DFT results

Ni₉O₁₀ [C2/m] by r²SCAN+U → volume of the unit cell 358.0 Å³, number of formula units Z 2
CsRb₇Na₁₆Sb₈Se₃₂ [I-42m] by HSEsol → unit cell volume 4045 Å³, number of formula units Z 2
La₃AlC₃ [Pmma] by r²SCAN+rVV10 → unit cell volume (Z = 2) 304.1 Å³
Er3InN [Pm-3m] by r2SCAN → unit cell volume 105.9 Å³, number of atoms in the cell 5
SnZn₃Se₄ [I4/mmm] by PET-OMat-S (machine-learned potential) → cell volume (16 atoms) 342.3 Å³
BaPdSn₂ [R-3m] by r²SCAN+SOC → cell volume (hexagonal axes, Z = 3) 344.7 Å³
hexagonal boron nitride by r²SCAN+rVV10 → unit-cell volume 35.53 Å³, number of atoms in the cell 4, volume per atom 8.883 Å³
Cd₃HgS₂Te₂ [P3m1] by HSE06 → volume of the unit cell 242.0 Å³, number of formula units Z 1
CBrAs [R3m] by PET-OMat-S+D3(BJ) (machine-learned potential) → unit cell volume (hexagonal axes) 256.9 Å³, number of formula units Z 3
CdZn₂Se₃ [P6₃mc] by PBE → unit-cell volume 309.5 Å³, number of formula units Z 2
BeAg2SiS4 [I-4] by PET-OMat-S (machine-learned potential) → unit-cell volume 310.9 Å³, number of atoms in the cell 16
CuScPN₃ [Cc] by HSE06 → unit-cell volume 269.5 Å³, number of formula units Z 4, volume per atom 11.23 Å³
La₂CuTiO₆ [Fm-3m] by MACE-MPA-0 (machine-learned potential) → cell volume V (40 atoms) 490.6 Å³
C₁₈H₄F₄N₄O₄ [P-1] by r²SCAN+D4 → cell volume 373.4 Å³, number of formula units Z 1
Y₆Zn₃AlGa₂ [Immm] by HSE06 → unit cell volume (24 atoms) 551.1 Å³
VPt₂Si₃ [Pmc2₁] by PET-OMAD-S (machine-learned potential) → unit cell volume (Z = 2) 169.0 Å³
Ag₄PbBi [F-43m] by LDA → unit cell volume (24 atoms) 488.6 Å³
Nb₃Mo₂WB₆ [C2] by HSE06 → unit cell volume 256.6 Å³, number of formula units Z 2, volume per atom 10.69 Å³
Cs₂MnF₅ [P4/mmm] by r²SCAN+U → cell volume V (8 atoms) 173.8 Å³
CuAlS2 [Cm] by HSE06+D3 → unit cell volume (Z = 4) 287.2 Å³, volume per atom 17.95 Å³
Sn₂TiS₂Se₄ [P3m1] by HSE06+D3(BJ) → conventional cell volume 201.8 Å³, number of formula units Z 1, volume per atom 22.42 Å³
ThAl4C4 [I4/m] by r2SCAN → unit cell volume 225.4 Å³, number of atoms in the cell 18, volume per atom 12.52 Å³
C14 MgCo₂ [P6₃/mmc] by PBE → volume of the unit cell (12 atoms) 159.1 Å³
BiSbS3 [R3m] by MACE-MPA-0+D3(BJ) (machine-learned potential) → conventional cell volume (hexagonal axes) 371.6 Å³, number of atoms in the cell 15